DFT results

crystal	space group	case	functional	remark	result
triclinic Mg2B2O5	P-1, no. 2	Li(Mg), site 2i at 0.27 0.63 0.9	HSE06	further charges may be stable	(0/-1) acceptor level above the valence band 0.81 eV; (0/-1) acceptor level below the conduction band 6.36 eV
tetragonal Pd-Al-Sn compound Pd9AlSn2	P4/mmm, no. 123	-	r2SCAN	-	cell volume per atom 15.6 Å³ per atom
orthorhombic Ba-Ag-Au compound Ba2AgAu	Amm2, no. 38	-	r2SCAN	-	colour parameter L* 72; CIE a* 6; CIELAB b* -1; chroma (C*_ab) 6
Co2Al3	I4/mmm	Cu substituting for Co, 1 in 10	PBEsol	-	density of states within about 0.4 eV of the Fermi energy 0.462 states/eV per atom; spin polarization P close to the Fermi level -2.96 %; net spin magnetic moment per cell 3.146 Bohr magnetons; maximum spin magnetic moment on a single atom 0.568 Bohr magnetons
tetragonal La-Lu-Sc-Ag compound LaLuScAg3	I4/mmm, no. 139	-	r2SCAN	-	softest optical mode frequency at q = 0 (negative if unstable) 30.14 cm-1
orthorhombic barium samarium oxide (BaSm2O4)	Pnma, no. 62	at 300 K	r2SCAN	-	phonon frequency below which 50% of the heat is carried 54 cm-1; phonon frequency below which 90% of the heat is carried 130 cm-1
tetragonal yttrium scandium antimonide (YSc2Sb3)	I4/mmm, no. 139	-	vdW-DF-cx	-	cell volume per atom 26.3 Å³ per atom
trigonal barium tin telluride (BaSn2Te3)	P-3m1, no. 164	P3m1 order with 17% unlike pairs	r2SCAN	-	cell volume per atom 36.1 Å³ per atom